DFT results

| Formula | Space group | Case | Theory | Remark | Result |
|---|---|---|---|---|---|
| monoclinic HfO2 | P21/c, #14 | (Sr_Hf + N_O) complex | HSE | - | binding energy Eb for N_O^•••• + Sr_Hf′′ -> (N_O-Sr_Hf)^•• (isolated defects minus complex) 2.89 eV; binding energy Eb for N_O^• + Sr_Hf′′ -> (N_O-Sr_Hf)′ (isolated defects minus complex) 1.18 eV; binding energy Eb for N_O′ + Sr_Hf′′ -> (N_O-Sr_Hf)′′′ (isolated defects minus complex) -0.82 eV |
| β-Ga2O3 | C2/m | Be on Ga's site next to Fe on Ga's site | HSE | - | binding energy Eb for Fermi level at the host's own trapped hole's level (isolated defects minus complex) 0.06 eV; binding energy Eb for Fermi energy at mid-gap (isolated defects minus complex) 0.06 eV; binding energy Eb for Fermi energy at the conduction band edge (isolated defects minus complex) -0.30 eV; binding energy Eb for neutral pair from neutral constituents (isolated defects minus complex) 0.17 eV |
| m-ZrO2 | - | (Y_Zr + Mg_Zr) complex | HSE | the host may rearrange around Mg_Zr(+1) | binding energy Eb for Mg_Zr^• + Y_Zr′ -> (Mg_Zr-Y_Zr)^× (isolated defects minus complex) 0.64 eV |
| ordered Hf0.5Zr0.5O2 | Pc, #7 | (Al_Zr + Al_Zr) complex, ordered alloy structure | HSE | the host may rearrange around Al_Zr–Al_Zr(0) | binding energy Eb for neutral pair from neutral constituents (isolated defects minus complex) 1.40 eV |